With r²SCAN, we obtain for HfZrMo4 (F-43m) a conventional cell volume (24 atoms) of 434.4 Å³ and a volume per atom of 18.10 Å³. With PBEsol, we obtain for GaAl3P3As (Cm) a conventional cell volume of 335.5 Å³ and a number of atoms in the cell of 16.